compound, space group, method, remark, net magnetic moment [μB per atom]
rhombohedral PdPtSr6, No. 148, DFT-r2SCAN, -, 0.00
CuScW2O8, C2/c, DFT-HSE06, -, 0.00
tetragonal double perovskite O6Sr2WZn, -, r2SCANh, -, 0.00
monoclinic Be2N5TiU2, No. 12, DFT-r2SCAN, -, 0.43
D019 AlLa3, -, r2SCAN+rVV10, -, 0.00
PmRu2CP, Cmcm, DFT-r2SCAN, 4f moments left out, 0.00
tetragonal KNbO6SrTc, No. 129, DFT-r2SCAN, -, 0.00
cubic Fe2MnPd, No. 225, DFT-r2SCAN, -, 2.53
tetragonal HNa2RbSe2, No. 107, DFT-PBE, -, 0.00
Ba3SrTa2O9, P-3m1, r2SCAN+rVV10, -, 0.00
monoclinic CdO7S2, No. 14, DFT-r2SCAN, -, 0.00
orthorhombic CdClO3V, No. 62, DFT-r2SCAN, -, 0.00
CaBe2N2, P-3m1, DFT-r2SCAN, -, 0.00
Cu2MgS2, I-42d, DFT-HSE06, -, 0.00
rhombohedral CaEuO2, No. 166, r2SCAN+rVV10, the magnetic order is undecided, 0.00
orthorhombic BRe3, No. 62, DFT-r2SCAN, -, 0.00